DFT results

According to PBEsol on HSE06 bands + SOC, 1T-hafnium disulphide (under 6 GPa) has a direction-averaged μe at 300 K of 45.24 cm²/(V s), an electron mobility perpendicular to the c axis at 300 K of 57.57 cm²/(V s), a μp at 300 K (isotropic average) of 78.73 cm²/(V s), an in-plane (ab) hole mobility at 300 K of 42.72 cm²/(V s) and a c-axis μp at 300 K of 150.7 cm²/(V s).
At the PBEsol on HSE06 bands + SOC level, GeSi₇ in No. 115 (-1.5% [001] uniaxial strain) shows a direction-averaged μe at 300 K of 1620 cm²/(V s), an electron mobility parallel to the applied stress at 300 K of 244.1 cm²/(V s), an average electron mobility perpendicular to the stress at 300 K of 2309 cm²/(V s), a μp at 300 K (isotropic average) of 2983 cm²/(V s), a hole mobility along the stress direction at 300 K of 3238 cm²/(V s) and an average hole mobility perpendicular to the stress at 300 K of 2856 cm²/(V s).